DFT results

Formula & Space group & System & Theory & Remark & Result & experiment \\
\hline
double perovskite YNaCs$_{2}$Cl$_{6}$ & - & electron carriers & r2SCAN + SOC & - & S (300 K, doping 1e+18 cm⁻³) -660 uV/K; S (300 K, doping 1e+19 cm⁻³) -463 uV/K; S (300 K, doping 1e+20 cm⁻³) -272 uV/K; S (300 K, doping 1e+21 cm⁻³) -115 uV/K & - \\
ordered Mg$_{2.5}$Zn$_{6.5}$Pt$_{10}$Sn & P1 & well-separated dopants & BEEF-vdW & - & DOS within ~0.4 eV of E$_{F}$ 0.229 states/eV per atom & - \\
wurtzite GaN & P6$_{3}$mc & boron–scandium defect pair (B$_{Ga}$–Sc$_{Ga}$) & HSE & - & E$_{b}$ for B$_{Ga}^{•}$ + Sc$_{Ga}^{×}$ → (B$_{Ga}$-Sc$_{Ga}$)$^{•}$ (positive = bound) 0.46 eV; E$_{b}$ for B$_{Ga}^{×}$ + Sc$_{Ga}^{×}$ → (B$_{Ga}$-Sc$_{Ga}$)$^{×}$ (positive = bound) 0.13 eV & - \\
IrGaGe & F-43m & 193Ir Mössbauer spectrum & r²SCAN & - & Ir isomer shift δ (vs. Ir metal) 0.72 mm/s; quadrupole splitting (QS) at the Ir site 0.00 mm/s & - \\
rock-salt CeN & - & - & LDA & - & ΔE$_{f}$ -1.69 eV per atom & formation enthalpy -326 kJ/mol (rock salt) \\
VCuSb & I4/mmm & - & r²SCAN & - & imaginary part of the interband dielectric function at 0.5 eV 32; imaginary part of the interband dielectric function at 0.75 eV 28; imaginary part of the interband dielectric function at 1 eV 23; imaginary part of the interband dielectric function at 1.25 eV 18; imaginary part of the interband dielectric function at 1.5 eV 18; imaginary part of the interband dielectric function at 2 eV 16 & - \\
ordered Mg$_{0.25}$Hg$_{0.25}$Zn$_{0.5}$Se & P$\bar{4}$m2 & biaxial ε$_{∥}$ = -3%, (001) plane & r²SCAN & without LO-TO splitting & top zone-centre optical mode 337 cm^-1 & - \\
BaSiO$_{3}$ & C2/c & - & r²SCAN & - & G 34 GPa; Young modulus 87 GPa & - \\
SnMgRb$_{2}$ & Cmcm & 119Sn Mössbauer spectrum & r²SCAN & - & chemical isomer shift of tin relative to SnO$_{2}$ or CaSnO$_{3}$ 2.07 mm/s; quadrupole splitting (QS) at the Sn site -0.25 mm/s; V$_{zz}$(Sn) 2.70 ×10²¹ V/m²; (V$_{xx}$ − V$_{yy}$)/V$_{zz}$ at the Sn site 0.78 & - \\
chalcopyrite ZnGeP$_{2}$ & - & - & r²SCAN & - & specific heat (300 K) 0.439 kJ/(kg K) & - \\
ordered Hg$_{0.25}$Cd$_{0.75}$O & Pmn2$_{1}$ & - & r²SCAN & - & B/G 8.22; longitudinal sound velocity 3.82 km/s; sound velocity v$_{T}$ (shear mode) 1.24 km/s; average sound velocity 1.41 km/s; Debye temperature (Θ$_{D}$) 164 K; theoretical minimum κ$_{L}$ 0.54 W/mK & - \\
Ag$_{2}$BaP$_{4}$ & Fddd & - & r2SCAN+rVV10 & - & ΔE$_{f}$ -0.46 eV per atom & - \\